[DFT (r2SCAN)] hexagonal Ta3AsSe3 (space group P6_3/m): unscreened plasma energy of free electrons = 1.64 eV, least unscreened plasma energy over polarisations = 1.25 eV, lowest plasmon = 20.94 eV, sunlight absorbed by an opaque piece = 58 %, daylight through a 10 nm film = 35 %, width of hyperbolic range = 0.00 eV
[DFT (r2SCAN)] rhombohedral Ta2Cr3Si (space group R-3m): unscreened plasma energy of free electrons = 3.10 eV, lowest plasmon = 21.86 eV, sunlight absorbed by an opaque piece = 39 %, daylight through a 10 nm film = 15 %, width of hyperbolic range = 0.00 eV, mean interband ε2 from 800 to 2500 nm = 50
[DFT (r2SCAN)] cubic MgIrBi (space group F-43m): unscreened plasma energy of free electrons = 5.63 eV, lowest plasmon = 14.34 eV, plasmonic quality −ε1/ε2 at 633 nm = 0.22, sunlight absorbed by an opaque piece = 41 %, daylight through a 10 nm film = 32 %, mean interband ε2 from 800 to 2500 nm = 21
[DFT (r2SCAN)] orthorhombic CaPd2Zn10 (space group Fmmm): unscreened plasma energy of free electrons = 5.96 eV, least unscreened plasma energy over polarisations = 5.53 eV, lowest plasmon = 11.86 eV, plasmonic quality −ε1/ε2 at 633 nm = 1.5, sunlight absorbed by an opaque piece = 21 %, daylight through a 10 nm film = 29 %
[DFT (r2SCAN)] Pt4Cu (space group R-3m): unscreened plasma energy of free electrons = 7.44 eV, least unscreened plasma energy over polarisations = 5.88 eV, plasmonic quality −ε1/ε2 at 633 nm = 0.94, sunlight absorbed by an opaque piece = 22 %, daylight through a 10 nm film = 20 %, width of hyperbolic range = 0.00 eV
[DFT (r2SCAN)] tetragonal Sc4RuGa3 (space group P4/mmm): unscreened plasma energy of free electrons = 3.39 eV, least unscreened plasma energy over polarisations = 3.04 eV, lowest plasmon = 14.11 eV, sunlight absorbed by an opaque piece = 44 %, daylight through a 10 nm film = 18 %, width of hyperbolic range = 0.00 eV
[DFT (r2SCAN)] hexagonal HfNi5 (space group P6/mmm): unscreened plasma energy of free electrons = 4.35 eV, least unscreened plasma energy over polarisations = 4.11 eV, lowest plasmon = 14.51 eV, plasmonic quality −ε1/ε2 at 633 nm = 0.33, sunlight absorbed by an opaque piece = 32 %, daylight through a 10 nm film = 20 %
[DFT (r2SCAN)] Y3Al4 (space group Cmcm): unscreened plasma energy of free electrons = 2.53 eV, least unscreened plasma energy over polarisations = 2.04 eV, lowest plasmon = 13.39 eV, plasmonic quality −ε1/ε2 at 633 nm = 0.02, sunlight absorbed by an opaque piece = 44 %, daylight through a 10 nm film = 31 %
[DFT (r2SCAN)] hexagonal CaPtP (space group P-6m2): unscreened plasma energy of free electrons = 5.49 eV, least unscreened plasma energy over polarisations = 2.30 eV, lowest plasmon = 14.59 eV, interband onset = 0.95 eV, plasmonic quality −ε1/ε2 at 633 nm = 1.0, sunlight absorbed by an opaque piece = 46 %
[DFT (r2SCAN)] tetragonal ScCu12 (space group I4/mmm): unscreened plasma energy of free electrons = 5.43 eV, least unscreened plasma energy over polarisations = 4.51 eV, plasmonic quality −ε1/ε2 at 633 nm = 0.61, sunlight absorbed by an opaque piece = 26 %, daylight through a 10 nm film = 28 %, width of hyperbolic range = 0.00 eV
[DFT (r2SCAN)] tetragonal ScZnAl2 (space group P4/mmm): unscreened plasma energy of free electrons = 5.61 eV, least unscreened plasma energy over polarisations = 5.51 eV, lowest plasmon = 15.08 eV, sunlight absorbed by an opaque piece = 41 %, daylight through a 10 nm film = 15 %, width of hyperbolic range = 0.00 eV
[DFT (r2SCAN)] tetragonal LaHfIr2Al (space group I-4m2): unscreened plasma energy of free electrons = 3.76 eV, least unscreened plasma energy over polarisations = 3.09 eV, lowest plasmon = 14.32 eV, sunlight absorbed by an opaque piece = 45 %, daylight through a 10 nm film = 26 %, width of hyperbolic range = 0.00 eV
[DFT (r2SCAN)] orthorhombic Mo2Rh5Pt (space group Amm2): unscreened plasma energy of free electrons = 4.15 eV, least unscreened plasma energy over polarisations = 3.96 eV, lowest plasmon = 10.04 eV, sunlight absorbed by an opaque piece = 32 %, daylight through a 10 nm film = 6 %, width of hyperbolic range = 0.00 eV
[DFT (r2SCAN)] monoclinic Sc3TeS (space group P2_1/m): unscreened plasma energy of free electrons = 2.27 eV, least unscreened plasma energy over polarisations = 1.75 eV, lowest plasmon = 17.63 eV, plasmonic quality −ε1/ε2 at 633 nm = 0.11, sunlight absorbed by an opaque piece = 51 %, daylight through a 10 nm film = 39 %
[DFT (r2SCAN)] ZrPd6Al (space group P4/mmm): unscreened plasma energy of free electrons = 3.57 eV, least unscreened plasma energy over polarisations = 3.21 eV, sunlight absorbed by an opaque piece = 42 %, daylight through a 10 nm film = 12 %, width of hyperbolic range = 0.00 eV, mean interband ε2 from 800 to 2500 nm = 24
[DFT (r2SCAN)] orthorhombic ScAuGaAl (space group Pmmm): unscreened plasma energy of free electrons = 6.09 eV, least unscreened plasma energy over polarisations = 5.94 eV, lowest plasmon = 14.74 eV, plasmonic quality −ε1/ε2 at 633 nm = 0.22, sunlight absorbed by an opaque piece = 37 %, daylight through a 10 nm film = 22 %